Formula	Space group	Theory	Result
WCo<sub>2</sub>Ir	Ama2	DFT-r2SCAN	W–Co nearest-neighbor distance 2.54 Å; Co–Ir nearest-neighbor distance 2.56 Å; W–Ir nearest-neighbor distance 2.56 Å
Ir<sub>4</sub>Ge<sub>5</sub>	P2<sub>1</sub>/m	DFT-r2SCAN	Ir–Ge nearest-neighbor distance 2.39 Å